Q: What does hybrid DFT (HSE06) give for vanadium at the Hf position in 1T-hafnium disulphide?
A: The ZPL position for electron capture by a center of charge 0 is 1.46 eV, the relaxation energy for electron capture in charge state 0 is 0.47 eV, the average phonon energy ⟨ħω⟩ for electron trapping at a defect of charge 0 is 37 meV, the lower bound on the Huang–Rhys factor S for electron capture in charge state 0 is 12.9, the classical NMP barrier (e⁻ capture, initial charge state 0) is 0.51 eV and the PL band maximum ħω_max for radiative capture of a CBM electron in charge state 0 is 0.98 eV.

Q: What does DFT (r2SCAN) give for SrLaY2Ru (space group P4/mmm)?
A: The unscreened free-electron (Drude) plasma energy is 2.57 eV, the lowest bare plasma energy over all polarisations is 2.34 eV, the lowest plasmon frequency is 10.46 eV, the −Re(ε)/Im(ε) at a wavelength of 633 nm is 0.06, the opaque-surface solar absorptance α_sol is 45 % and the T_vis of a 10 nm film is 30 %.

Q: What does r2SCAN with hybrid band edges give for a film of a-Ga0.8Ba0.2O1.4 on 4H-SiC (remark: a learned potential made the glass; this method failed a lab check: barrier for electrons)?
A: The conduction band offset (CBO, Ga0.8Ba0.2O1.4 minus 4H-SiC) is -0.625 eV.

Task: estimate the hybrid DFT (HSE06) result for an Y7Pt2Se2(0 1 0) slab (space group Imm2) (thickness t = 15.1 Å).
Answer: work function φ 3.59 eV

Q: What does r2SCAN+rVV10 with HSE06 band edges give for a Li_Mg center in Mg3HgSe4 (space group P-43m) (under the most favorable growth conditions for the defect)?
A: The formation energy at the VBM for charge state +1 is 0.59 eV, the formation energy at the VBM for charge state 0 is 1.01 eV and the formation energy at the VBM for charge state -1 is 1.65 eV.

Task: estimate the DFT (r2SCAN) result for Sc4CuGaAl2 (space group R-3m).
Answer: Fermi-level density of states 0.69 per eV per atom

Task: estimate the HSE06 with spin–orbit coupling result for free holes in Ruddlesden-Popper Sr2ZrO4 (space group I4/mmm).
Answer: thermoelectric power (TEP) at 600 K with doping of 1e+18 per cubic centimetre 721 μV K⁻¹, thermoelectric power (TEP) at 600 K with doping of 1e+19 per cubic centimetre 522 μV K⁻¹, thermoelectric power (TEP) at 600 K with doping of 1e+20 per cubic centimetre 326 μV K⁻¹ and thermoelectric power (TEP) at 600 K with doping of 1e+21 per cubic centimetre 145 μV K⁻¹

Task: estimate the DFT (r2SCAN) result for YSc3 (space group Cmcm).
Answer: Fermi-level density of states 0.88 per eV per atom

Task: estimate the DFT (r2SCAN) result for discandium carbide (space group Fd-3m).
Answer: number of interstitial electrons per formula unit 0.62

Task: estimate the DFT (r2SCAN) result for Ca2(SO4)(OH)2 (space group C2/c).
Answer: ΔE_hull 10 meV/atom, cohesive energy 4.83 eV per atom and density 2.53 g/cm3

Task: estimate the r2SCAN+rVV10 result for Te2Se (space group R3m).
Answer: one-dimensional r.m.s. amplitude of vibration of tellurium atoms at 0 K 0.043 Å and one-dimensional r.m.s. amplitude of vibration of selenium atoms at 0 K 0.050 Å

Q: What does DFT (r2SCAN) give for BaSrTa2O7 (space group Immm)?
A: The shear modulus G is 76 GPa and the Young's modulus of elasticity is 191 GPa.

Task: estimate the DFT (r2SCAN) result for the Hf 4f core level of Ba4HfTi3O12 (space group I4mm) (reference: hafnium, in space group 194).
Answer: binding energy below the valence band edge 13.93 eV, core-level binding energy shift -0.27 eV, initial-state shift -2.02 eV and core-hole screening contribution to the binding energy shift 1.75 eV

Q: What does DFT (r2SCAN) give for Pt4Si (space group C2/m)?
A: The computed band gap Eg is 0.00 eV.

Task: estimate the r2SCAN+rVV10 result for KTlAgCl4 (space group Cmcm).
Answer: volume per atom 27.6 Å³/atom

Task: estimate the DFT (r2SCAN) result for NdAuGe (space group P6_3mc).
Answer: shear modulus G 44.5 GPa, Young's modulus of elasticity 115 GPa, Poisson's ratio 0.29, density 10.1 g/cm3, inverse volume compressibility 85.7 GPa and Ranganathan–Ostoja-Starzewski anisotropy index 0.61